First-principles data

formula & symmetry & method & wire-grid extinction ratio at 365 nm [dB] & wire-grid transmittance at 365 nm [%] \\
\hline
Sr4MnAs4 & P42/nmc & Meep, on r2SCAN & 16.8 & 70 \\
Er5CuS4 & I4/m, #87 & Meep, on r2SCAN+rVV10 & 12.7 & 65 \\